First-principles data

Formula & Space group & System & Theory & Remark & Result \\
\hline
Ti3Ga5 & No. 47 & - & WC & - & N(E) within ~0.2 eV of EF 0.539 states/eV per atom \\
NbMo2Se4Te2 & No. 156 & - & HSE06+D3(BJ) & - & N(E) within ~0.2 eV of EF 0.104 states/eV per atom; spin polarization P close to the Fermi level -17.17 %; largest single-site spin moment (m_max) 0.386 μB \\
Si4C3Ge & P-43m & at 6 GPa & r2SCAN & - & N(E) within ~0.2 eV of EF 0.123 states/eV per atom \\
PtAl5 & P-3m1 & - & LDA & - & N(E) within ~0.2 eV of EF 0.387 states/eV per atom \\
Cr3B2 & No. 127 & - & HSE06 & - & N(E) within ~0.2 eV of EF 0.493 states/eV per atom \\
Nb3Cu & P4/nmm & - & HSE06 & - & N(E) within ~0.2 eV of EF 0.673 states/eV per atom \\
PtAu4Zn4 & No. 139 & - & r2SCAN & - & N(E) within ~0.2 eV of EF 0.316 states/eV per atom \\
Ti2BN & No. 63 & +3% uniaxial deformation along [010], cell otherwise fixed & r2SCAN-L & - & N(E) within ~0.2 eV of EF 0.392 states/eV per atom \\
InGa3N3As & No. 156 & - & BEEF-vdW & - & N(E) within ~0.2 eV of EF 0.118 states/eV per atom \\
LiTi2Ir3 & No. 123 & - & LAK & - & N(E) within ~0.2 eV of EF 0.307 states/eV per atom \\
CoPdNi4 & No. 65 & +1.5% biaxial strain parallel to (001) & r2SCAN & - & N(E) within ~0.2 eV of EF 1.051 states/eV per atom; spin polarization P close to the Fermi level -71.24 %; largest single-site spin moment (m_max) 2.113 μB; energy difference ΔE with respect to the unstrained lattice 0.865 meV per atom; half-trace of the in-plane stress tensor (compression negative) 1.580 GPa \\
KRuBi2O6 & R3 & -3.6% biaxial strain in the (0001) plane & r2SCAN & - & N(E) within ~0.2 eV of EF 0.338 states/eV per atom; spin polarization P close to the Fermi level -38.49 %; largest single-site spin moment (m_max) 1.711 μB \\
Zr4CN & I41md & (110) surface, 10.8 Å film & optB88-vdW & - & N(E) within ~0.2 eV of EF 0.742 states/eV per atom \\
TaPd2Ni & No. 139 & - & LDA & - & N(E) within ~0.2 eV of EF 0.391 states/eV per atom; mean Fermi velocity ⟨vF⟩ 4.654 10⁵ m/s \\
Ta2Hf2MoP5 & No. 187 & - & PBEsol & - & N(E) within ~0.2 eV of EF 0.593 states/eV per atom; shear modulus (VRH average) 107.3 GPa; Hill Young's modulus EH 269.8 GPa; elastic constant C11 259.1 GPa; elastic constant C12 116.1 GPa; elastic constant C13 143.6 GPa \\
Zr3Ti3Sn2 & No. 187 & - & PBEsol & - & N(E) within ~0.2 eV of EF 0.988 states/eV per atom \\
Fe5Co2 & No. 12 & - & PBEsol+SOC & - & N(E) within ~0.2 eV of EF 0.708 states/eV per atom; largest single-site spin moment (m_max) 2.532 μB; maximum absolute m_orb over all atomic sites 0.076 μB \\
CaZn2GaSi & - & (100)-oriented film, with a thickness of about 8 Å, orientation given in the ordered crystal's own axes & optB88-vdW & doubtful & N(E) within ~0.2 eV of EF 0.308 states/eV per atom \\
NbCoSi & No. 129 & - & TM & - & N(E) within ~0.2 eV of EF 0.479 states/eV per atom \\
SnTiTe4 & No. 10 & - & r2SCAN+rVV10 & - & N(E) within ~0.2 eV of EF 0.387 states/eV per atom \\
Ba2IrAu & R3m & - & HSE06 & doubtful: the average over energy may be far from the value at the Fermi level itself, and can even change the other way & N(E) within ~0.2 eV of EF 0.510 states/eV per atom \\
Cr3C2 & P4/mbm & on the lattice of Cr3B2 & PBEsol & - & N(E) within ~0.2 eV of EF 0.976 states/eV per atom \\
Ni3InSnS2 & No. 166 & biaxially strained by +1.5% in the (0001) plane, cell otherwise fixed & r2SCAN & - & N(E) within ~0.2 eV of EF 0.462 states/eV per atom; energy difference ΔE with respect to the unstrained lattice 4.066 meV per atom; half-trace of the in-plane stress tensor (compression negative) 2.572 GPa \\
Hf2C & No. 166 & - & r2SCAN & - & N(E) within ~0.2 eV of EF 0.589 states/eV per atom; mean Fermi velocity ⟨vF⟩ 3.877 10⁵ m/s; intraband plasma frequency ωp (isotropic average) 4.196 eV; Drude ħω_p (ab-plane component) 4.449 eV; intraband plasma frequency ωp (E ∥ c) 3.637 eV; direction-averaged resistivity scaling figure of merit (ρ0λ) 12.23 10⁻¹⁶ Ω m² \\
ScNbC2 & No. 166 & - & AM05 & - & N(E) within ~0.2 eV of EF 0.162 states/eV per atom; mean Fermi velocity ⟨vF⟩ 5.359 10⁵ m/s \\
CuAu2AgIn & No. 156 & - & BEEF-vdW & - & N(E) within ~0.2 eV of EF 0.310 states/eV per atom \\
(100)-oriented RhAgTe4 surface & No. 10 & film 20.5 angstroms in thickness & HSE06 & - & N(E) within ~0.2 eV of EF 0.212 states/eV per atom \\
NiAg5In4 & No. 12 & -1.2% biaxial strain parallel to (001) & HSE06 & - & N(E) within ~0.2 eV of EF 0.344 states/eV per atom; energy difference ΔE with respect to the unstrained lattice 1.604 meV per atom; half-trace of the in-plane stress tensor (compression negative) -1.104 GPa \\
Zr2PdAu3Al2 & No. 156 & - & LDA & - & N(E) within ~0.2 eV of EF 0.533 states/eV per atom \\
Zr2AgCu & No. 99 & - & rVV10 & - & N(E) within ~0.2 eV of EF 0.592 states/eV per atom; mean Fermi velocity ⟨vF⟩ 4.654 10⁵ m/s \\
copper & - & - & MS-B86bl & - & N(E) within ~0.2 eV of EF 0.296 states/eV per atom; mean Fermi velocity ⟨vF⟩ 10.98 10⁵ m/s \\
Nd2MnIr4As3 & No. 115 & - & MGGAC & - & N(E) within ~0.2 eV of EF 0.451 states/eV per atom; spin polarization P close to the Fermi level 0.63 %; largest single-site spin moment (m_max) 3.678 μB \\